PET-OMat-S+D3(BJ) (machine-learned potential) run on Mg2CdBr6 (C2/m) finished: G_Hill = 10.10 GPa, modulus of elasticity (Hill average) = 25.86 GPa, polycrystalline Poisson's ratio ν (Hill average) = 0.280
PET-MAD-S 1.6 (machine-learned potential) run on CuZn2AlS4 (I-42m) finished: G_Hill = 32.75 GPa, modulus of elasticity (Hill average) = 85.99 GPa, c11 = 102.2 GPa, c12 = 62.59 GPa, c13 = 64.05 GPa, c33 = 103.2 GPa
PET-MAD-S 1.6 (machine-learned potential) run on Nb2W2C3 (C2/m) finished: G_Hill = 124.0 GPa, modulus of elasticity (Hill average) = 324.6 GPa, maximum zone-centre phonon frequency ω_max of the modelled cell = 697.7 cm⁻¹, polycrystalline Poisson's ratio ν (Hill average) = 0.309, longitudinal wave speed cL in a polycrystal = 6.155 km/s, S-wave velocity of the polycrystalline material = 3.237 km/s
SevenNet-l3i5 (machine-learned potential) run on Au4Co3 (I4/mmm) finished: G_Hill = 27.01 GPa, modulus of elasticity (Hill average) = 77.16 GPa, c11 = 243.9 GPa, c12 = 122.5 GPa, c13 = 163.4 GPa, c33 = 235.0 GPa
SevenNet-l3i5 (machine-learned potential) run on AlGaGe2O7 (Cc) finished: G_Hill = 53.68 GPa, modulus of elasticity (Hill average) = 136.6 GPa, maximum zone-centre phonon frequency ω_max of the modelled cell = 921.7 cm⁻¹, mixing enthalpy with respect to C2/c Al2Ge2O7 and C2/c Ga2Ge2O7 = 1.171 meV atom⁻¹, polycrystalline Poisson's ratio ν (Hill average) = 0.272, longitudinal wave speed cL in a polycrystal = 6.270 km/s
GGA-PBEsol run on Li2CdSiSe2STe (Cm) finished: G_Hill = 14.81 GPa, modulus of elasticity (Hill average) = 39.26 GPa, maximum zone-centre phonon frequency ω_max of the modelled cell = 488.3 cm⁻¹, mixing enthalpy with respect to Cm Li2CdSiSe3Te and Cm Li2CdSiS3Te = -3.737 meV atom⁻¹, polycrystalline Poisson's ratio ν (Hill average) = 0.326, longitudinal wave speed cL in a polycrystal = 3.733 km/s
PET-OMat-S (machine-learned potential) run on Rh2PtTi2Al2 (R3m), 1 + 1 superlattice finished: G_Hill = 66.81 GPa, modulus of elasticity (Hill average) = 174.9 GPa, maximum zone-centre phonon frequency ω_max of the modelled cell = 326.4 cm⁻¹, polycrystalline Poisson's ratio ν (Hill average) = 0.309, longitudinal wave speed cL in a polycrystal = 5.403 km/s, S-wave velocity of the polycrystalline material = 2.841 km/s
PET-OMat-S (machine-learned potential) run on Lu2IrCo (P4/mmm) finished: G_Hill = 56.98 GPa, modulus of elasticity (Hill average) = 147.9 GPa, c11 = 195.9 GPa, c12 = 83.11 GPa, c13 = 83.88 GPa, c33 = 205.0 GPa
PET-OMAD-S (machine-learned potential) run on YRu2Zn3 (P6/mmm) finished: G_Hill = 52.42 GPa, modulus of elasticity (Hill average) = 139.4 GPa, c11 = 175.2 GPa, c12 = 108.0 GPa, c13 = 102.5 GPa, c33 = 273.9 GPa
PET-OMat-S (machine-learned potential) run on Sr2CoAuP (P4/mmm) finished: G_Hill = 14.17 GPa, modulus of elasticity (Hill average) = 38.33 GPa, c11 = 95.38 GPa, c12 = 12.65 GPa, c13 = 5.32 GPa, c33 = 161.0 GPa
GGA-PBEsol run on RbLiHfF6 (P312) finished: G_Hill = 11.38 GPa, modulus of elasticity (Hill average) = 29.60 GPa, c11 = 45.88 GPa, c12 = 20.33 GPa, c13 = 15.07 GPa
PET-MAD-S 1.6 (machine-learned potential) run on MgAgP (P4/nmm) finished: G_Hill = 35.25 GPa, modulus of elasticity (Hill average) = 92.71 GPa, c11 = 135.8 GPa, c12 = 46.17 GPa, c13 = 65.08 GPa, c33 = 128.2 GPa
PET-OMat-S (machine-learned potential) run on YPd2Al3 (P6/mmm), fixed UPd2Al3 cell finished: G_Hill = 59.66 GPa, modulus of elasticity (Hill average) = 152.3 GPa, c11 = 185.0 GPa, c12 = 69.46 GPa, c13 = 75.73 GPa, c33 = 214.0 GPa
MACE-MPA-0 (machine-learned potential) run on Zr3Ni3Ge2Si (P-62m) finished: G_Hill = 80.20 GPa, modulus of elasticity (Hill average) = 206.6 GPa, c11 = 234.7 GPa, c12 = 117.7 GPa, c13 = 125.2 GPa, c33 = 260.6 GPa
GGA-PBEsol run on TlCuSe (P63/mmc) (remark: doubtful: differences from other cells or methods may come from unequal k-meshes, smearings or other settings) finished: G_Hill = 19.42 GPa, modulus of elasticity (Hill average) = 51.77 GPa, c11 = 103.2 GPa, c12 = 66.88 GPa, c13 = 30.13 GPa, c33 = 53.23 GPa
SevenNet-0 (machine-learned potential) run on CrAg7 (I4/mmm) (remark: not the ground state) finished: G_Hill = 18.12 GPa, modulus of elasticity (Hill average) = 50.92 GPa, maximum zone-centre phonon frequency ω_max of the modelled cell = 186.3 cm⁻¹, polycrystalline Poisson's ratio ν (Hill average) = 0.405, longitudinal wave speed cL in a polycrystal = 3.483 km/s, S-wave velocity of the polycrystalline material = 1.394 km/s
PET-OMat-S (machine-learned potential) run on stannite-type Cu2ZnSiS4 finished: G_Hill = 36.92 GPa, modulus of elasticity (Hill average) = 96.05 GPa, polycrystalline Poisson's ratio ν (Hill average) = 0.301, longitudinal wave speed cL in a polycrystal = 5.729 km/s, S-wave velocity of the polycrystalline material = 3.057 km/s, Debye temperature (elastic) = 385.6 K
PET-OMAD-S (machine-learned potential) run on Hf3TiCN3 (P4mm) finished: G_Hill = 164.7 GPa, modulus of elasticity (Hill average) = 404.7 GPa, c11 = 465.3 GPa, c12 = 189.2 GPa, c13 = 98.50 GPa, c33 = 533.0 GPa
PET-OMAD-S (machine-learned potential) run on SrPdSn4 (Cmcm) finished: G_Hill = 15.04 GPa, modulus of elasticity (Hill average) = 41.48 GPa, polycrystalline Poisson's ratio ν (Hill average) = 0.379, longitudinal wave speed cL in a polycrystal = 3.225 km/s, S-wave velocity of the polycrystalline material = 1.425 km/s, Debye temperature (elastic) = 163.8 K
r²SCAN run on cubic TiS2 finished: G_Hill = 34.22 GPa, modulus of elasticity (Hill average) = 84.83 GPa, c11 = 87.07 GPa, c12 = 37.87 GPa, c44 = 42.69 GPa, polycrystalline Poisson's ratio ν (Hill average) = 0.239
EAM (force field) run on CoPdNi3 (Cm) finished: G_Hill = 59.29 GPa, modulus of elasticity (Hill average) = 158.6 GPa, polycrystalline Poisson's ratio ν (Hill average) = 0.337, longitudinal wave speed cL in a polycrystal = 5.025 km/s, S-wave velocity of the polycrystalline material = 2.490 km/s, Debye temperature (elastic) = 364.9 K
PET-OMat-S (machine-learned potential) run on Ta2TiRh9 (P-3m1) finished: G_Hill = 142.9 GPa, modulus of elasticity (Hill average) = 357.5 GPa, c11 = 455.6 GPa, c12 = 145.7 GPa, c13 = 117.4 GPa, c33 = 482.8 GPa
PET-OMat-S (machine-learned potential) run on Pt5IrGe3 (Amm2) finished: G_Hill = 20.45 GPa, modulus of elasticity (Hill average) = 59.02 GPa, polycrystalline Poisson's ratio ν (Hill average) = 0.443, longitudinal wave speed cL in a polycrystal = 3.512 km/s, S-wave velocity of the polycrystalline material = 1.125 km/s, Debye temperature (elastic) = 151.9 K
PET-MAD-S 1.6 (machine-learned potential) run on La3Au3AsP2H3 (R3) finished: G_Hill = 34.70 GPa, modulus of elasticity (Hill average) = 91.21 GPa, c11 = 152.2 GPa, c12 = 70.22 GPa, c13 = 52.95 GPa, c33 = 101.4 GPa